Simulation summary

1. thortveitite-type lutetium pyrosilicate: r2SCAN Debye temperature (elastic) 473.2 K
2. RbAlBr$_6$ in No. 1: PBEsol Debye temperature (elastic) 86.77 K
3. Zr$_2$RuHg in No. 123: PBEsol Debye temperature (elastic) 255.9 K
4. LuScBiTe in P1: PET-OMAD-S (machine-learned potential) Debye temperature (elastic) 182.9 K
5. La$_4$Ga$_3$FeO$_{12}$ in No. 2: r2SCAN Debye temperature (elastic) 511.8 K
6. Sr4CaTe5 in I4/mmm: PBEsol Debye temperature (elastic) 216.4 K
7. AgZrSe$_2$ in No. 164: PBEsol Debye temperature (elastic) 236.3 K
8. YScRuAg in P4mm: PBEsol Debye temperature (elastic) 292.7 K
9. Sc3AsS2 in Immm: HSEsol Debye temperature (elastic) 510.9 K
10. SrRhZn in No. 187: HSE06 Debye temperature (elastic) 230.6 K
11. InHOSe in P21/m: PBEsol Debye temperature (elastic) 212.6 K
12. LiCdAlTe3 in Cm: PBEsol Debye temperature (elastic) 172.3 K
13. KLiCdTe2 in P3m1: PBEsol Debye temperature (elastic) 179.8 K
14. Sr$_2$SbI in No. 166: PBEsol Debye temperature (elastic) 173.8 K
15. In$_3$Ga$_4$SbAs$_6$ in No. 8: PBEsol Debye temperature (elastic) 271.5 K
16. Al$_2$CTe in No. 122: r2SCAN Debye temperature (elastic) 464.3 K
17. Zr$_2$Nb$_2$CN$_3$ in No. 65: PBEsol Debye temperature (elastic) 683.2 K
18. In$_2$Ga$_3$AlSb$_6$ in No. 25: PBEsol Debye temperature (elastic) 231.5 K
19. SrNi$_2$In$_2$ in No. 12: HSE06 Debye temperature (elastic) 238.7 K
20. ScInN$_2$ in No. 164: r2SCAN Debye temperature (elastic) 641.1 K
21. Al$_5$NP$_4$ in No. 44: GFN1-xTB (tight binding) Debye temperature (elastic) 495.6 K
22. SnGe$_4$Si in No. 44: LDA Debye temperature (elastic) 357.1 K
23. SbAsN6 in R3: PBEsol Debye temperature (elastic) 467.6 K
24. CsRbAg$_6$Te$_3$S in No. 8: r2SCAN Debye temperature (elastic) 119.4 K
25. TiNiAl$_2$ in No. 123: PBEsol Debye temperature (elastic) 564.7 K
26. Be$_2$Hg$_2$ZnTe$_5$ in No. 119: PBEsol Debye temperature (elastic) 199.9 K
27. Cd$_5$S$_2$SeTe$_2$ in No. 8: PBEsol Debye temperature (elastic) 183.2 K
28. YLu$_2$ScO$_6$ in No. 1: r2SCAN Debye temperature (elastic) 447.2 K
29. CaLaPTe in No. 160: SG4 Debye temperature (elastic) 279.8 K
30. Ti$_2$FeCu in No. 123: HSE06 Debye temperature (elastic) 482.4 K
31. LuSbS$_4$ in No. 15: PBEsol (remark: doubtful: it relaxed to a cell whose proportions differ from the given one's by over 8%) Debye temperature (elastic) 232.4 K
32. Au$_2$PbGa$_2$ in No. 194: r2SCAN (remark: doubtful) Debye temperature (elastic) 142.0 K